Task: estimate the r2SCAN result for trigonal ordered Sc0.5Al0.5N [P3m1, No. 156].
Answer: harmonic average of the effective mass of holes over crystal directions 2.793 m_e

Task: estimate the TPSS result for rhombohedral GeSi6 [R3m, No. 160] ((0001) biaxial strain, ε∥ = +2%, ε⊥ = 0).
Answer: harmonic average of the effective mass of holes over crystal directions 0.220 m_e

Q: What does PBEsol give for CuAu-ordered Ga0.5Al0.5N [P-4m2, No. 115]?
A: The harmonic average of the effective mass of holes over crystal directions is 0.511 m_e, the G_Hill is 111.6 GPa, the isotropic Young's modulus in the Voigt–Reuss–Hill (VRH) scheme is 281.1 GPa, the single-crystal elastic constant C11 is 382.2 GPa and the single-crystal elastic constant C12 is 51.29 GPa.

Q: What does PBE give for rock-salt SrTe [Fm-3m] (-1.2% biaxial strain in the (110) plane)?
A: The harmonic average of the effective mass of holes over crystal directions is 0.347 m_e, the strain energy per atom is 2.320 meV atom⁻¹ and the average of the two in-plane principal stresses (tension taken as positive) is -0.799 GPa.

Q: What does r2SCAN give for rhombohedral germanium monotelluride?
A: The harmonic average of the effective mass of holes over crystal directions is 0.186 m_e.
As measured, it has a hole mass of 0.3 m_e (2e+20 carriers per cm³, density-of-states).

Task: estimate the rSCAN result for trigonal In2AlN3 [P3m1, No. 156].
Answer: harmonic average of the effective mass of holes over crystal directions 0.264 m_e

Q: What does LDA give for cubic ordered CsI0.25Cl0.75 [Im-3m, No. 229]?
A: The harmonic average of the effective mass of holes over crystal directions is 0.714 m_e, the G_Hill is 12.27 GPa, the isotropic Young's modulus in the Voigt–Reuss–Hill (VRH) scheme is 30.89 GPa, the highest phonon frequency at q = 0 for the cell used in the calculation is 115.4 cm^-1, the E_mix (ref. CsCl and CsI, both Pm-3m) is 47.28 meV atom⁻¹ and the νH is 0.259.

Task: estimate the mBJ result for rhombohedral sodium azide [R-3m, No. 166] (uniaxially strained by +3% along [0001], zero transverse strain).
Answer: harmonic average of the effective mass of holes over crystal directions 3.184 m_e

Q: What does GLLB-SC give for zinc-blende CdS [F-43m] (+2.4% biaxial strain in the (001) plane, other dimensions held)?
A: The harmonic average of the effective mass of holes over crystal directions is 0.448 m_e.
Experimentally, unstrained CdS (P63mc) has a hole mass of 0.8 m_e (density-of-states).

Task: estimate the WC result for Tl2CdCl4 [I4/mmm] (on the lattice of Cs2CdCl4) (remark: doubtful).
Answer: harmonic average of the effective mass of holes over crystal directions 1.447 m_e

Task: estimate the LDA result for marcasite iron disulphide (remark: doubtful).
Answer: harmonic average of the effective mass of holes over crystal directions 0.737 m_e

Q: What does MS2 give for Mg2ZnO3 [I4/mmm] (+0.75% biaxial strain in the (001) plane)?
A: The harmonic average of the effective mass of holes over crystal directions is 0.843 m_e.

Task: estimate the PBEsol result for orthorhombic B3SbAs2 [Imm2, No. 44].
Answer: harmonic average of the effective mass of holes over crystal directions 0.226 m_e, G_Hill 110.2 GPa, isotropic Young's modulus in the Voigt–Reuss–Hill (VRH) scheme 256.4 GPa, highest phonon frequency at q = 0 for the cell used in the calculation 687.9 cm^-1, E_mix (ref. BAs and BSb, both F-43m) 36.25 meV atom⁻¹ and νH 0.163

Task: estimate the PBE result for orthorhombic tantalum(V) oxide [Cmmm, No. 65] (-1.5% uniaxial deformation along [100]).
Answer: harmonic average of the effective mass of holes over crystal directions 2.232 m_e, strain energy per atom 2.597 meV atom⁻¹ and uniaxial stress (tension positive) -3.733 GPa

Task: estimate the LDA result for trigonal ScInGaN3 [P3m1, No. 156].
Answer: harmonic average of the effective mass of holes over crystal directions 0.657 m_e

Q: What does PBEsol give for monoclinic CsLuC2O6 [C2/c, No. 15] (at 5 GPa) (remark: doubtful)?
A: The harmonic average of the effective mass of holes over crystal directions is 2.833 m_e.

Q: What does PBEsol+D3 give for orthorhombic Al3PAs2 [Cmc21, No. 36] (+1.5% uniaxial deformation along [010])?
A: The harmonic average of the effective mass of holes over crystal directions is 0.333 m_e.

Q: What does r2SCAN give for K2SnCl6 [Fm-3m] (+1.2% uniaxial strain along [110]) (remark: doubtful)?
A: The harmonic average of the effective mass of holes over crystal directions is 1.167 m_e.

Task: estimate the r2SCAN+rVV10 result for rhombohedral InBPSb [R3m, No. 160] (under biaxial strain of +1.5% in the (0001) plane).
Answer: harmonic average of the effective mass of holes over crystal directions 0.147 m_e, strain energy per atom 5.003 meV atom⁻¹ and average of the two in-plane principal stresses (tension taken as positive) 2.464 GPa

Task: estimate the r2SCAN result for rhombohedral CuRhO2 [R-3m, No. 166] (at the lattice parameters of CuAlO2) (remark: doubtful).
Answer: harmonic average of the effective mass of holes over crystal directions 2.286 m_e

Q: What does r2SCAN give for orthorhombic ordered W0.25Mo0.75Te2 [Imm2, No. 44] (at 1.5 GPa)?
A: The harmonic average of the effective mass of holes over crystal directions is 1.300 m_e.

Task: estimate the SCAN result for tetragonal Ba2SeO [P4/mmm, No. 123] (remark: doubtful).
Answer: harmonic average of the effective mass of holes over crystal directions 1.149 m_e

Task: estimate the LAK result for cubic copper(I) perrhenate [Fd-3m, No. 227] (remark: doubtful).
Answer: harmonic average of the effective mass of holes over crystal directions 3.353 m_e

Q: What does PBE+D3(BJ) give for cubic beryllium telluride [F-43m, No. 216] (-1% uniaxial deformation along [111])?
A: The harmonic average of the effective mass of holes over crystal directions is 0.268 m_e.

Q: What does PBEsol+D3 give for zinc-blende AlP [F-43m] (at 8 GPa)?
A: The harmonic average of the effective mass of holes over crystal directions is 0.362 m_e.

Q: What does LDA give for monoclinic CdSnI2Br2 [C2/m, No. 12]?
A: The harmonic average of the effective mass of holes over crystal directions is 0.962 m_e.

Task: estimate the LDA result for ZnB2I8 [P-3m1] (remark: doubtful).
Answer: harmonic average of the effective mass of holes over crystal directions 1.109 m_e

Task: estimate the r2SCAN+D4 result for antifluorite dilithium selenide (at 6 GPa).
Answer: harmonic average of the effective mass of holes over crystal directions 0.565 m_e

Q: What does LDA give for orthorhombic Sr2ZrSnO6 [Amm2, No. 38] (remark: doubtful)?
A: The harmonic average of the effective mass of holes over crystal directions is 1.341 m_e.

Q: What does GLLB-SC give for trigonal BeZn2S3 [P3m1, No. 156] (under biaxial strain of +1% in the (10-10) plane)?
A: The harmonic average of the effective mass of holes over crystal directions is 0.503 m_e.

Task: estimate the PBE result for orthorhombic rubidium aluminate [Pna21, No. 33] ((001) biaxial strain, ε∥ = -3%, ε⊥ = 0).
Answer: harmonic average of the effective mass of holes over crystal directions 1.753 m_e, strain energy per atom 17.54 meV atom⁻¹ and average of the two in-plane principal stresses (tension taken as positive) -5.834 GPa

Q: What does vdW-DF-C09 give for monoclinic Zr3SiO8 [P2/m, No. 10] (at 10 GPa)?
A: The harmonic average of the effective mass of holes over crystal directions is 2.057 m_e.